O₈ScTa₂Ti (space group P2) by DFT-r2SCAN → unit cell volume (Z = 1) 137.7 Å³
AuPdTi (space group I4mm) by DFT-PBEsol → unit-cell volume (6 atoms) 93.78 Å³, volume per atom 15.63 Å³
Cu₃Ni₂ (space group C2/m) by DFT-PBEsol → volume of the conventional unit cell (10 atoms) 108.9 Å³
C₃Si₇ (space group R3m) by MACE-MPA-0 (machine-learned potential) → volume of the conventional unit cell (hexagonal axes, Z = 3) 394.9 Å³, volume per atom 13.16 Å³
Cu₂HgS₄Sn (space group I4̄2m) by PET-OMAD-S (machine-learned potential) → unit cell volume 332.9 Å³, number of formula units Z 2
NbPt₂ (space group I4/mmm) by DFT-r2SCAN → conventional cell volume (Z = 2) 97.41 Å³, volume per atom 16.24 Å³
Pt4AgLiIn2 (space group P4/mmm) by DFT (LDA) → unit cell volume 122.9 Å³, number of formula units Z 1
Mg₃O₈Sn₅ (space group P4mm) by rVV10 → unit cell volume (Z = 1) 277.2 Å³, volume per atom 17.32 Å³
AlBr2I (space group P63/mmc) by PET-OMat-S (machine-learned potential) → unit-cell volume (Z = 2) 264.3 Å³, volume per atom 33.04 Å³
MgO₆TeV (space group P3̄1c) by DFT-r2SCAN → volume of the conventional unit cell (Z = 2) 198.5 Å³
O₃PdSr (space group Pbca) by DFT-r2SCAN → volume of the conventional unit cell (Z = 8) 544.0 Å³
Pb₃Zr₅ (space group P6₃/mcm) by RPBE → cell volume 389.8 Å³, number of atoms in the cell 16
rock salt stannous sulfide (space group Fm3̄m) by SevenNet-0 (machine-learned potential) → unit cell volume 200.2 Å³, number of formula units Z 4
Pt2Si (space group I4/mmm) by optB88-vdW → unit-cell volume (Z = 2) 96.75 Å³
AuCoInSb (space group Pmn2₁) by PET-OMat-S (machine-learned potential) → cell volume V (8 atoms) 162.0 Å³
caesium hexafluorohafnate (Cs₂HfF₆) (space group P3̄m1) by DFT-PBEsol → unit cell volume 173.0 Å³, number of atoms in the cell 9
MgTi₅ (space group P6̄m2) by DFT-PBEsol → unit cell volume (Z = 1) 104.8 Å³
IrMo₄O₁₂Sc (space group Cmm2) by r2SCAN+U → unit cell volume (Z = 2) 411.1 Å³, volume per atom 11.42 Å³
Ga₂GeIr₂ (space group P3̄m1) by DFT-r2SCAN → volume of the unit cell 79.15 Å³, number of formula units Z 1
Ge₃In₂Sb₂ (space group Pm) by r2SCAN+rVV10 → unit cell volume (70 atoms) 2062 Å³
Al₃B₂Ru₄ (space group P4/mmm) by DFT-r2SCAN → conventional cell volume (Z = 2) 210.6 Å³
ordered Ba₀.₅Sr₀.₅Ag₄Zn (space group P6̄m2) by r2SCAN+SOC → volume of the unit cell 259.0 Å³, number of atoms in the cell 12
CGeSn₂ (space group Cm) by DFT-PBE → cell volume 539.4 Å³, number of formula units Z 6
B₂CaO₈Si₂ (space group Pnma) by r2SCANh → volume of the conventional unit cell 542.4 Å³, number of formula units Z 4